First-principles data

With r2SCAN meta-GGA, we obtain for ScAg3 [Pmmn] an Im ε_inter at ħω = 0.5 eV of 73, an Im ε_inter at ħω = 0.75 eV of 37, an Im ε_inter at ħω = 1 eV of 23, an Im ε_inter at ħω = 1.25 eV of 18, an Im ε_inter at ħω = 1.5 eV of 14 and an Im ε_inter at ħω = 2 eV of 14.
Calculations on Sr2RhPt3Sb4 [P-4m2] with r2SCAN meta-GGA yield an Im ε_inter at ħω = 3 eV of 7.9 and an Im ε_inter at ħω = 5 eV of 8.1.